Formula & Symmetry & System & Functional & Film thickness t from the outermost nuclear positions [Å] & min. internuclear distance [Å] \\
\hline
Rb4HCl3 & P4/mmm & (110) surface, 6.5 Å film & DFT (PBEsol) & 3.267 & 2.825 \\